When NbIr3Ga2 (space group P4/mmm) (at 5 GPa) is calculated with HSE06, the volume per atom is 14.1 Å^3/atom.